[HSE06] Cu2ZnSnS4 (space group I-4): conventional cell volume = 323.4 Å³, number of atoms in the cell = 16
[r²SCAN+rVV10] NpOBr4 (space group No. 87): conventional cell volume = 356.8 Å³, number of atoms in the cell = 12, volume per atom = 29.73 Å³
[r²SCAN+rVV10] CdZnW2N4 (space group No. 156): conventional cell volume (8 atoms) = 89.36 Å³
[HSE06] Sc6WO12 (space group No. 148): conventional cell volume (hexagonal axes) = 648.3 Å³, number of atoms in the cell = 57
[WC] Hf3Ti3C4 (space group No. 156): conventional cell volume = 136.8 Å³, number of formula units Z = 1
[PBEsol] zinc-blende Si0.5Ge0.5: conventional cell volume (8 atoms) = 170.0 Å³
[r²SCAN] CdAu2O4 (space group No. 70): conventional cell volume = 857.4 Å³, number of formula units Z = 8
[r²SCAN] ordered Ba1.5Sr0.5Mg (space group No. 123): conventional cell volume = 292.3 Å³, number of atoms in the cell = 6, volume per atom = 48.72 Å³
[r²SCAN] Sr2AuP (space group No. 166): conventional cell volume (hexagonal axes, 12 atoms) = 377.6 Å³
[PBEsol] Mg5HgO6 (space group No. 164): conventional cell volume (Z = 1) = 121.6 Å³
[PBEsol] MgCd2ZnO4 (space group Pm): conventional cell volume (8 atoms) = 110.5 Å³, volume per atom = 13.81 Å³
[r²SCAN+U] MgFeGe2O6 (space group No. 15): conventional cell volume = 446.0 Å³, number of formula units Z = 4, volume per atom = 11.15 Å³
[PBE] InGaSTe (space group Pm): conventional cell volume (8 atoms) = 248.4 Å³
[PBEsol] Yb2ScInO (space group No. 123): conventional cell volume (Z = 1) = 97.99 Å³
[PBE] ScCu2AlO4 (space group P-3m1): conventional cell volume = 93.18 Å³, number of atoms in the cell = 8
[LDA] AgZnInTe3 (space group No. 8): conventional cell volume (12 atoms) = 363.3 Å³, volume per atom = 30.27 Å³